Computed values

We ran r²SCAN+rVV10 on orthorhombic Ba₂CBi (space group Pbam, orthorhombic) and found that its total magnetic moment per formula unit is 0.00 μB.
When trigonal Zn₃GaAl₅ (space group P3m1, trigonal) is calculated with DFT (r2SCAN), the total magnetic moment per formula unit is 0.00 μB.